MACE-MPA-0 (machine-learned potential) predicts that Fe6MgGe4 (space group R-3m) has a unit-cell volume (hexagonal axes, 33 atoms) of 439.6 Å³.
r²SCAN+rVV10 predicts that Nb2MgB6 (space group P6/mmm) has a unit-cell volume (9 atoms) of 83.03 Å³.
PET-MAD-S 1.6+D3(BJ) (machine-learned potential) predicts that ordered P2Se0.5S2.5 (space group Cm) has a unit-cell volume (20 atoms) of 411.3 Å³.
r2SCAN meta-GGA predicts that Pt2Ca3Ge3 (space group Cmcm) has a unit-cell volume of 673.3 Å³, a number of atoms in the cell of 32 and a volume per atom of 21.04 Å³.
PET-OMAD-S+D3(BJ) (machine-learned potential) predicts that ordered In1.5Ga0.5S3 (space group R3) has a unit-cell volume (hexagonal axes, 30 atoms) of 610.5 Å³.
DFT (PBE) predicts that ZnMoCs2F6 (space group Fm-3m) has a unit-cell volume (40 atoms) of 958.0 Å³.
r2SCAN meta-GGA predicts that Sn6IrRu (space group P6_3/mmc) has a unit-cell volume (Z = 2) of 419.0 Å³ and a volume per atom of 26.19 Å³.
PBE+D3(BJ) predicts that PtSeTe (space group P3m1) has a unit-cell volume of 197.2 Å³, a number of atoms in the cell of 9 and a volume per atom of 21.91 Å³.
PET-OMat-S (machine-learned potential) gives RuIrCo (space group P3m1) a unit-cell volume (3 atoms) of 39.59 Å³ and a volume per atom of 13.20 Å³.
r2SCAN meta-GGA gives Pd3S4 (space group Fd-3m) a unit-cell volume (Z = 8) of 1012 Å³.
PET-MAD-S 1.6 (machine-learned potential) gives WZrB4 (space group P-6m2) a unit-cell volume of 120.8 Å³ and a number of atoms in the cell of 12.
rVV10 gives AlCuAg2 (space group I-4m2) a unit-cell volume (Z = 2) of 127.1 Å³.
r2SCAN meta-GGA predicts that CsTlTiF6 (space group P312) has a unit-cell volume of 200.9 Å³ and a number of atoms in the cell of 9.
r2SCAN meta-GGA gives InHg2LiTe4 (space group I-4) a unit-cell volume (Z = 2) of 547.2 Å³.
DFT (PBE) predicts that SnAg3 (space group Pm-3m) has a unit-cell volume (Z = 1) of 78.44 Å³.
r2SCAN meta-GGA predicts that V6Cu2O15 (space group P-1) has a unit-cell volume of 265.4 Å³ and a number of formula units Z of 1.
r2SCAN meta-GGA gives Li4BaSrCaSi2N6 (space group C2) a unit-cell volume of 369.9 Å³ and a number of formula units Z of 2.
revPBE+D3 predicts that ZnCdMgO3 (space group P3m1) has a unit-cell volume (Z = 1) of 82.34 Å³.
r²SCAN+rVV10 gives GaSiP (space group Imm2) a unit-cell volume (12 atoms) of 240.7 Å³.
r2SCAN meta-GGA gives Pd2BiTe2 (space group P6_3/mmc) a unit-cell volume of 245.5 Å³ and a number of formula units Z of 2.
r²SCAN+rVV10 predicts that ordered CdSb0.25P0.75 (space group Pc) has a unit-cell volume of 368.8 Å³, a number of atoms in the cell of 16 and a volume per atom of 23.05 Å³.
r2SCAN meta-GGA gives LaPt2In2 (space group P21/m) a unit-cell volume of 431.4 Å³ and a number of atoms in the cell of 20.
HSE06 hybrid DFT gives Zn3RuCdCa (space group R3m) a unit-cell volume (hexagonal axes) of 317.0 Å³, a number of formula units Z of 3 and a volume per atom of 17.61 Å³.
r²SCAN0 predicts that VCa16Cs15I16Br32 (space group Cm) has a unit-cell volume of 6286 Å³ and a number of formula units Z of 2.